| Compound | Space group | Method | Remark | Result |
|---|---|---|---|---|
| Zr10Ni4Pt6In6Sb3Te | P1 | r²SCAN | - | conventional cell volume (30 atoms) 621.9 Å³ |
| CaCo2Si2N | I4/mmm | HSE06 | - | conventional cell volume 160.6 Å³; number of atoms in the cell 12 |
| Cs2PdC2 | P-3m1 | r2SCAN+D3(BJ)-ATM | - | unit cell volume (Z = 1) 145.0 Å³; volume per atom 29.01 Å³ |
| ZnBe31O32 | P-4m2 | r²SCAN | - | unit cell volume 446.1 Å³; number of atoms in the cell 64 |
| HfZrSn2S8 | C222 | r²SCAN | - | unit cell volume 614.6 Å³; number of formula units Z 2 |
| ZrSiO4 | F-43m | LDA | - | unit-cell volume 547.7 Å³; number of formula units Z 4 |
| CeNi5As3 | Cmcm | r²SCAN | - | conventional cell volume 526.0 Å³; number of formula units Z 4; volume per atom 14.61 Å³ |
| Cd2SeS | P-4m2 | Stillinger-Weber (force field) | - | unit cell volume 104.9 Å³; number of formula units Z 1 |
| RaBaPt | R3m | r²SCAN | - | cell volume V (hexagonal axes) 428.8 Å³; number of atoms in the cell 9; volume per atom 47.65 Å³ |
| Mg3MoN4 | C2/m | r²SCAN | - | cell volume V 389.8 Å³; number of formula units Z 4 |
| TaNb2Mo3 | Cmmm | r²SCAN | - | cell volume (Z = 2) 199.9 Å³ |
| Ca2TiVO6 | P21/m | r2SCAN+U | - | conventional cell volume (20 atoms) 219.6 Å³ |
| Co5NiAl6 | Immm | HSE06 | doubtful | cell volume 280.5 Å³; number of formula units Z 2; volume per atom 11.69 Å³ |
| Mn3Ta2O8 | I41/a | r²SCAN | - | volume of the conventional unit cell (Z = 8) 1238 Å³ |
| HgZnTe2 | P63mc | Stillinger-Weber (force field) | - | cell volume 247.1 Å³; number of atoms in the cell 8 |
| Ca2Au3Ga | R-3m | SevenNet-l3i5 (machine-learned potential) | - | unit cell volume (hexagonal axes, 18 atoms) 384.3 Å³; volume per atom 21.35 Å³ |
| Mg2AsN3 | Cmc21 | r²SCAN | - | conventional cell volume 287.2 Å³; number of atoms in the cell 24 |
| La4Mn3FeSi4 | I-42m | PBEsol | - | unit cell volume (Z = 2) 471.0 Å³ |
| VCrCl4I2 | C2/m | r2SCAN+rVV10 | not the ground state | volume of the unit cell (16 atoms) 453.8 Å³; volume per atom 28.36 Å³ |
| Cr | Im-3m | PBEsol | - | unit cell volume 22.24 Å³; number of atoms in the cell 2; volume per atom 11.12 Å³ |
| ScGaO3 | R3m | r²SCAN | - | conventional cell volume (hexagonal axes) 165.2 Å³; number of formula units Z 3 |
| Ba4Se3S5 | P1 | r²SCAN | - | unit-cell volume 375.9 Å³; number of formula units Z 1; volume per atom 31.32 Å³ |
| lanthanum orthoniobate | P-4m2 | LAK | - | cell volume 79.04 Å³; number of formula units Z 1 |
| V2Al | Immm | r²SCAN | - | volume of the conventional unit cell 345.4 Å³; number of atoms in the cell 24 |